{"formula": "TiNbSe2Te2", "sg": "P3m1, no. 156", "case": "constrained to the HfNbSe2Te2 lattice", "xc": "rev-vdW-DF2", "calculated band gap [eV]": 0.00}
{"formula": "RbLiZrTe3", "sg": "P21/m, no. 11", "xc": "r2SCAN+rVV10", "nearest neighbours (Li–Te) [Å]": 2.72, "nearest neighbours (Zr–Te) [Å]": 2.83, "nearest neighbours (Rb–Te) [Å]": 3.61}
{"formula": "CsNdO2", "sg": "P63/mmc, no. 194", "case": "temp. 600 K", "xc": "DFT-r2SCAN", "frequency below which heat is carried in 100 nm grains (50%) [cm-1]": 76, "frequency below which heat is carried in 100 nm grains (90%) [cm-1]": 164}
{"formula": "LiSrRu2O8", "sg": "C2/m, no. 12", "xc": "DFT-HSE06", "calculated gap of one spin [eV]": 3.62}
{"formula": "Y3Sb2Se", "sg": "P-3m1, no. 164", "case": "(11-20)-oriented surface, slab thickness = 6.4 Å", "xc": "DFT-HSE06", "remark": "doubtful: it includes the strain energy of another functional's geometry", "surface energy [J/m2]": 1.08}
{"formula": "CrTiTe4", "sg": "P2/m", "xc": "r2SCAN+rVV10", "shear modulus [GPa]": 12.4, "Young's modulus [GPa]": 32.7, "Poisson ratio": 0.32, "density [g/cm³]": 6.16, "hydrostatic bulk modulus [GPa]": 28.9, "universal anisotropy index": 1.6}
{"formula": "V2GeO", "sg": "R3m, no. 160", "xc": "MACE-MPA-0 (machine-learned potential)", "remark": "doubtful: it relaxed to a cell whose proportions differ from the given one's by over 8%; without LO-TO splitting", "highest zone-center phonon [cm-1]": 280}
{"formula": "LiPrSn2", "sg": "Cmcm, no. 63", "xc": "DFT-r2SCAN", "density [g/cm³]": 6.50}